| crystal | symmetry | theory | result |
|---|---|---|---|
| Ra2Ca(BO3)2 | C2/m | r2SCAN | principal component of the electric field gradient at the radium site 36.4 ×10²¹ V/m²; asymmetry parameter of the electric field gradient at Ra 0.05; principal component of the electric field gradient at the calcium site -1.13 ×10²¹ V/m²; asymmetry parameter of the electric field gradient at Ca 0.84; magnitude of C_Q(Ca) 1.11 MHz; highest NQR transition frequency for Ca 0.220 MHz |
| TiV3B4 | Pmm2, #25 | r2SCAN | principal component of the electric field gradient at the titanium site 0.61 ×10²¹ V/m²; asymmetry parameter of the electric field gradient at Ti 0.59; magnitude of C_Q(Ti) 3.65 MHz; highest NQR transition frequency for Ti 0.753 MHz |
| Ba2Pt6GeSi | C2/m, #12 | r2SCAN | principal component of the electric field gradient at the barium site -4.91 ×10²¹ V/m²; asymmetry parameter of the electric field gradient at Ba 0.95; magnitude of C_Q(Ba) 28.0 MHz; highest NQR transition frequency for Ba 16.0 MHz; principal component of the electric field gradient at the germanium site -8.20 ×10²¹ V/m²; asymmetry parameter of the electric field gradient at Ge 0.21 |
| Ba2La2ZnW2O12 | R-3, #148 | r2SCAN | principal component of the electric field gradient at the tungsten site 13.4 ×10²¹ V/m²; asymmetry parameter of the electric field gradient at W 0.00 |
| Pt9Ag3B5 | P-62m, #189 | r2SCAN | principal component of the electric field gradient at the silver site 3.49 ×10²¹ V/m²; asymmetry parameter of the electric field gradient at Ag 0.57 |
| Ba3CaMg4 | P4/mmm, #123 | r2SCAN | principal component of the electric field gradient at the calcium site 1.32 ×10²¹ V/m²; asymmetry parameter of the electric field gradient at Ca 0.00; magnitude of C_Q(Ca) 1.30 MHz; highest NQR transition frequency for Ca 0.278 MHz |
| ScVB3 | Cmcm, #63 | r2SCAN | principal component of the electric field gradient at the scandium site 1.03 ×10²¹ V/m²; asymmetry parameter of the electric field gradient at Sc 0.74; magnitude of C_Q(Sc) 5.49 MHz; highest NQR transition frequency for Sc 1.11 MHz; principal component of the electric field gradient at the vanadium site -4.73 ×10²¹ V/m²; asymmetry parameter of the electric field gradient at V 0.81 |
| Sr2Sn2Bi | Cmmm, #65 | r2SCAN+rVV10 | principal component of the electric field gradient at the strontium site -2.63 ×10²¹ V/m²; asymmetry parameter of the electric field gradient at Sr 0.76; magnitude of C_Q(Sr) 19.4 MHz; highest NQR transition frequency for Sr 3.08 MHz; principal component of the electric field gradient at the tin site -15.1 ×10²¹ V/m²; asymmetry parameter of the electric field gradient at Sn 0.21 |
| Na2MgGeO4 | Pc | r2SCAN | principal component of the electric field gradient at the magnesium site 0.33 ×10²¹ V/m²; asymmetry parameter of the electric field gradient at Mg 0.10; magnitude of C_Q(Mg) 1.57 MHz; highest NQR transition frequency for Mg 0.471 MHz; principal component of the electric field gradient at the germanium site -0.47 ×10²¹ V/m²; asymmetry parameter of the electric field gradient at Ge 0.90 |
| VMoGaC | P63mc, #186 | r2SCAN | principal component of the electric field gradient at the vanadium site 0.91 ×10²¹ V/m²; asymmetry parameter of the electric field gradient at V 0.00; magnitude of C_Q(V) 1.14 MHz; highest NQR transition frequency for V 0.244 MHz; principal component of the electric field gradient at the molybdenum site 1.58 ×10²¹ V/m²; asymmetry parameter of the electric field gradient at Mo 0.00 |
| Ce(SH)2Cl | P21/m | r2SCAN | principal component of the electric field gradient at the chlorine site -3.74 ×10²¹ V/m²; asymmetry parameter of the electric field gradient at Cl 0.58; magnitude of C_Q(Cl) 7.39 MHz; highest NQR transition frequency for Cl 3.90 MHz |
| Tl2CuPdF6 | I4/mmm, #139 | r2SCAN+U | principal component of the electric field gradient at the thallium site 2.58 ×10²¹ V/m²; asymmetry parameter of the electric field gradient at Tl 0.00; principal component of the electric field gradient at the copper site -23.0 ×10²¹ V/m²; asymmetry parameter of the electric field gradient at Cu 0.00; magnitude of C_Q(Cu) 123 MHz; highest NQR transition frequency for Cu 61.3 MHz |
| TlPd2F8 | C2/c, #15 | r2SCAN | principal component of the electric field gradient at the thallium site 16.0 ×10²¹ V/m²; asymmetry parameter of the electric field gradient at Tl 0.57 |
| Sr2CaZn3Sn4 | P-4m2, #115 | r2SCAN | principal component of the electric field gradient at the strontium site -2.28 ×10²¹ V/m²; asymmetry parameter of the electric field gradient at Sr 0.96; magnitude of C_Q(Sr) 16.8 MHz; highest NQR transition frequency for Sr 2.58 MHz; principal component of the electric field gradient at the calcium site -1.89 ×10²¹ V/m²; asymmetry parameter of the electric field gradient at Ca 0.00 |
| TlInMo2O8 | Pnma, #62 | r2SCAN | principal component of the electric field gradient at the thallium site -7.10 ×10²¹ V/m²; asymmetry parameter of the electric field gradient at Tl 0.60; principal component of the electric field gradient at the indium site 1.58 ×10²¹ V/m²; asymmetry parameter of the electric field gradient at In 0.85; magnitude of C_Q(In) 29.6 MHz; highest NQR transition frequency for In 4.62 MHz |
| Cs2AgSb | Cmcm, #63 | r2SCAN+rVV10 | principal component of the electric field gradient at the cesium site -5.09 ×10²¹ V/m²; asymmetry parameter of the electric field gradient at Cs 0.15; magnitude of C_Q(Cs) 0.422 MHz; highest NQR transition frequency for Cs 0.090 MHz; principal component of the electric field gradient at the silver site -19.6 ×10²¹ V/m²; asymmetry parameter of the electric field gradient at Ag 0.03 |
| C13H17BCl2N2 | Cc | r2SCAN+rVV10 | principal component of the electric field gradient at the boron site -2.08 ×10²¹ V/m²; asymmetry parameter of the electric field gradient at B 0.58; magnitude of C_Q(B) 2.04 MHz; highest NQR transition frequency for B 1.08 MHz |
| PtSeBr2 | P-1, #2 | r2SCAN+rVV10 | principal component of the electric field gradient at the selenium site 41.7 ×10²¹ V/m²; asymmetry parameter of the electric field gradient at Se 0.25 |
| Zr4Co3Al16 | P4/mmm | r2SCAN | principal component of the electric field gradient at the zirconium site 3.34 ×10²¹ V/m²; asymmetry parameter of the electric field gradient at Zr 0.08; magnitude of C_Q(Zr) 14.2 MHz; highest NQR transition frequency for Zr 4.26 MHz |
| cubic Laves phase NdPt2 | - | r2SCAN | principal component of the electric field gradient at the neodymium site 0.00 ×10²¹ V/m² |
| V4GaSnC2 | P-6m2, #187 | r2SCAN | principal component of the electric field gradient at the gallium site -13.2 ×10²¹ V/m²; asymmetry parameter of the electric field gradient at Ga 0.00; magnitude of C_Q(Ga) 54.5 MHz; highest NQR transition frequency for Ga 27.2 MHz; principal component of the electric field gradient at the tin site -26.1 ×10²¹ V/m²; asymmetry parameter of the electric field gradient at Sn 0.00 |
| CrGeAsO | Pmc21 | r2SCAN | principal component of the electric field gradient at the oxygen site 6.86 ×10²¹ V/m²; asymmetry parameter of the electric field gradient at O 0.00; magnitude of C_Q(O) 4.25 MHz; highest NQR transition frequency for O 1.27 MHz |
| Zr4Ti2Sn3C3 | C2/c | r2SCAN | principal component of the electric field gradient at the titanium site 2.65 ×10²¹ V/m²; asymmetry parameter of the electric field gradient at Ti 0.18; magnitude of C_Q(Ti) 15.8 MHz; highest NQR transition frequency for Ti 3.38 MHz |
| Mn2Co3Ge | Cmmm, #65 | r2SCAN | principal component of the electric field gradient at the germanium site 2.20 ×10²¹ V/m²; asymmetry parameter of the electric field gradient at Ge 0.37; magnitude of C_Q(Ge) 10.4 MHz; highest NQR transition frequency for Ge 1.71 MHz |
| SrIn2Al2 | I4/mmm | r2SCAN | principal component of the electric field gradient at the strontium site 1.59 ×10²¹ V/m²; asymmetry parameter of the electric field gradient at Sr 0.00; magnitude of C_Q(Sr) 11.8 MHz; highest NQR transition frequency for Sr 1.96 MHz; principal component of the electric field gradient at the aluminum site -1.62 ×10²¹ V/m²; asymmetry parameter of the electric field gradient at Al 0.00 |
| VCo2Pt6 | Fmmm | r2SCAN | principal component of the electric field gradient at the vanadium site -1.52 ×10²¹ V/m²; asymmetry parameter of the electric field gradient at V 0.45; magnitude of C_Q(V) 1.91 MHz; highest NQR transition frequency for V 0.401 MHz; principal component of the electric field gradient at the cobalt site -4.45 ×10²¹ V/m²; asymmetry parameter of the electric field gradient at Co 0.10 |
| SrZrTaIr2 | I-4m2 | r2SCAN | principal component of the electric field gradient at the strontium site 4.65 ×10²¹ V/m²; asymmetry parameter of the electric field gradient at Sr 0.00; magnitude of C_Q(Sr) 34.3 MHz; highest NQR transition frequency for Sr 5.72 MHz; principal component of the electric field gradient at the zirconium site 12.8 ×10²¹ V/m²; asymmetry parameter of the electric field gradient at Zr 0.00 |
| Cs2Pd3Se4 | Fmmm | r2SCAN+rVV10 | principal component of the electric field gradient at the cesium site -5.90 ×10²¹ V/m²; asymmetry parameter of the electric field gradient at Cs 0.59; magnitude of C_Q(Cs) 0.489 MHz; highest NQR transition frequency for Cs 0.101 MHz; principal component of the electric field gradient at the selenium site -1.18 ×10²¹ V/m²; asymmetry parameter of the electric field gradient at Se 0.91 |
| Ti2Ge | P4/nmm, #129 | r2SCAN | principal component of the electric field gradient at the germanium site -3.07 ×10²¹ V/m²; asymmetry parameter of the electric field gradient at Ge 0.34; magnitude of C_Q(Ge) 14.6 MHz; highest NQR transition frequency for Ge 2.41 MHz |
| HfTeSe | C2/m | r2SCAN+rVV10 | principal component of the electric field gradient at the selenium site 1.51 ×10²¹ V/m²; asymmetry parameter of the electric field gradient at Se 0.38 |
| Cs10Te4Se | I4/m, #87 | r2SCAN+rVV10 | principal component of the electric field gradient at the tellurium site 0.44 ×10²¹ V/m²; asymmetry parameter of the electric field gradient at Te 0.89; principal component of the electric field gradient at the selenium site 0.058 ×10²¹ V/m²; asymmetry parameter of the electric field gradient at Se 0.00 |
| CsCdAuS2 | Cmme | r2SCAN+rVV10 | principal component of the electric field gradient at the sulfur site 4.30 ×10²¹ V/m²; asymmetry parameter of the electric field gradient at S 0.52; magnitude of C_Q(S) 7.22 MHz; highest NQR transition frequency for S 3.77 MHz |